monoclinic YSi<sub>2</sub> (yttrium disilicide) (C2/m) by r2SCAN => RMS atomic displacement (Y, a axis, 298 K) 0.065 Å, rms displacement of Y along the b axis at 298 K 0.074 Å, rms vibrational amplitude of yttrium in the c direction at 298 K 0.076 Å, RMS atomic displacement (Si, a axis, 298 K) 0.079 Å, rms displacement of Si along the b axis at 298 K 0.077 Å, rms vibrational amplitude of silicon in the c direction at 298 K 0.081 Å
Y<sub>3</sub>Si<sub>5</sub> on top of Ga<sub>2</sub>AsP(001) by r²SCAN with HSE06 band edges (remark: this method failed a lab check: a barrier's change between two contacts on one III–V crystal; this method failed a lab check: a barrier's change between two nitrides or other such compounds on Si or Ge) => Schottky barrier to the conduction band 0.70 eV, Schottky barrier to the valence band 1.11 eV